{"formula": "Ba6CeO8", "sg": "Fm-3m", "xc": "DFT-r2SCAN", "mean Bader basin volume V_Bader of Ba [Å³]": 25.9, "mean Bader basin volume V_Bader of Ce [Å³]": 15.9, "mean Bader basin volume V_Bader of O [Å³]": 18.2}